DFT results

- CsRbSn$_{2}$Bi$_{2}$ (Cm): PET-OMat-S+D3(BJ) (machine-learned potential) G$_{VRH}$ 9.17 GPa, modulus of elasticity (Hill average) 24.03 GPa, Γ-point frequency of the computational cell's topmost phonon branch 143.0 cm^-1, ΔE$_{mix}$ vs. P63mc CsSnBi and P63mc RbSnBi 0.563 meV atom⁻¹, Hill-averaged Poisson ratio 0.310, polycrystalline longitudinal sound velocity 2.401 km s⁻¹
- PbBPO5 (P3121): HSE06 hybrid DFT high-frequency dielectric constant 3.32, refractive index 1.82, birefringence 0.035, sub-bandgap reflectance 0.085, optical polarizability 9.92 Å³ per formula unit
- TaNb$_{6}$Ag (Pm$\bar{3}$): MACE-MPA-0 (machine-learned potential) (remark: without LO-TO splitting) top zone-centre optical mode 215 cm^-1
- CoPtIrO6 (P-31c), at 300 K: r²SCAN+U size of cubic forces relative to harmonic forces in per cent for classical thermal motion 14, 4ph percentage of the scattering rate of heat-carrying modes 5, percent of lattice heat conduction due to interband phonon tunneling 3
- BaLaAuTeSe$_{2}$ (Cmcm), missing Te atom (VTe), optimal growth conditions for forming the defect: r²SCAN+rVV10 with HSE06 band edges (remark: further charges may be stable) energy of formation for net charge +2 with the electron chemical potential at the VBM 1.57 eV, energy of formation for net charge +1 with the electron chemical potential at the VBM 2.03 eV, energy of formation for net charge 0 with the electron chemical potential at the VBM 1.77 eV
- Li$_{3}$Cu$_{2}$HP$_{4}$O$_{14}$ (P$\bar{1}$): r²SCAN+U Cu-site V$_{zz}$ -16.0 ×10²¹ V/m², EFG asymmetry parameter η at the Cu site 0.40, unsigned quadrupole coupling constant (QCC) of Cu 85.1 MHz, highest Cu NQR frequency 43.7 MHz, H-site V$_{zz}$ 0.58 ×10²¹ V/m², EFG asymmetry parameter η at the H site 0.77
- Sc2WRu5Si2 (P4/mbm): r2SCAN meta-GGA imaginary part of the interband dielectric function at 3 eV 27, imaginary part of the interband dielectric function at 5 eV 13
- AgCuIn$_{2}$Sn$_{2}$S$_{8}$ (Imm2): r2SCAN meta-GGA K/μ 2.61, longitudinal sound velocity 4.77 km s⁻¹, transverse sound velocity 2.40 km s⁻¹, mean acoustic wave velocity 2.69 km s⁻¹, Θ$_{D}$ 287 K, lower limit of lattice thermal conductivity 0.68 W m-1 K-1
- LaNiCuZn$_{2}$ (Imm2): r2SCAN meta-GGA computed energy gap 0.00 eV
- Zn$_{0.875}$Mg$_{0.125}$S$_{0.3125}$Te$_{0.6875}$/In$_{0.375}$Ga$_{0.625}$As$_{0.875}$Sb$_{0.125}$ heterostructure grown on InP(110): HSE06 + spin-orbit coupling band offset VBM(first layer) − VBM(second layer) -0.546 eV, computed band gap E$_{g}$ of the first layer 1.833 eV, computed band gap E$_{g}$ of the second layer 0.502 eV
- BaBiSe$_{2}$F (P4/nmm): r²SCAN and r²SCAN+rVV10 (remark: has imaginary modes) high-frequency dielectric constant 13.2, refractive index 3.63, birefringence 1.736, sub-bandgap reflectance 0.322, optical polarizability 25.6 Å³ per formula unit, highest LO frequency of the IR-active modes 353 cm^-1
- Ba2PbV6O18 (C222): MS2 (remark: doubtful: it includes the strain energy of another functional's geometry) formation energy per atom -2.51 eV atom⁻¹
- CsNaPH (P3m1), at 1 GPa: DFT (PBEsol) wavenumber of the lowest-lying optical phonon at the Brillouin zone centre (negative if imaginary) 98.98 cm^-1, ⟨ε$_{∞}$⟩ 4.995, orientationally averaged refractive index in the long-wavelength limit 2.235
- CdIn$_{2}$Se$_{4}$ (I$\bar{4}$2m): r²SCAN+rVV10 computed minimum direct band gap 1.20 eV; vs measured: CdIn2Se4 (β): smallest direct gap 1.49 eV (300 K, absorption)
- RbUO$_{3}$F (P2$_{1}$/m): r2SCAN meta-GGA distance between the nearest uranium and oxygen atoms 1.84 Å, distance between the nearest uranium and fluorine atoms 2.44 Å, distance between the nearest rubidium and oxygen atoms 2.84 Å
- Ba$_{3}$SbP (Cmmm): HSE06 hybrid DFT computed energy gap 0.34 eV